DFT results

| Compound | Space group | Method | Result |
|---|---|---|---|
| NiMoO(PO₄)₂ | Pnma, No. 62 | r2SCAN+U | electron density-of-states effective mass 6.6 m0; electron effective density of states (Nc) at 300 K 4.3e+20 per cm³; CB1–CB2 separation within the CBM spin channel 0.00 eV; opposite-spin CB edge relative to the overall CB minimum 0.10 eV; hole mass 4.7 m0; density-of-states mass m_d* for holes 5.0 m0 |
| NaP (sodium monophosphide) | P2₁2₁2₁, No. 19 | DFT (r2SCAN) | electron density-of-states effective mass 0.62 m0; electron effective density of states (Nc) at 300 K 1.2e+19 per cm³; energy of the next conduction band above the lowest one 0.36 eV; hole mass 0.87 m0; density-of-states mass m_d* for holes 1.3 m0; N_V (300 K) 3.8e+19 per cm³ |